First-principles data

cubic niobium-three-tin
functional: PBE
volume of the conventional unit cell: 150.5 Å³
number of atoms in the cell: 8

spinel MgGa2O4 [Fd-3m]
functional: SevenNet-l3i5 (machine-learned potential)
volume of the conventional unit cell: 604.4 Å³
number of formula units Z: 8
volume per atom: 10.79 Å³

AgNbO3 (silver metaniobate) [C2/m]
functional: r2SCAN
unit cell volume (40 atoms): 570.0 Å³

tetragonal tungsten silicide [I4/mmm]
functional: PBE
cell volume V (Z = 2): 82.02 Å³
volume per atom: 13.67 Å³